DFT results

| crystal | space group | functional | remark | relative energy vs. the I4/mmm polymorph [meV per atom] |
|---|---|---|---|---|
| CuInNi2 | No. 123 | DFT-HSE06 | doubtful: it includes the strain energy of another functional's geometry | 22.00 |
| AgCu8 | No. 12 | DFT (LDA) | doubtful: it includes the strain energy of another functional's geometry | 5.95 |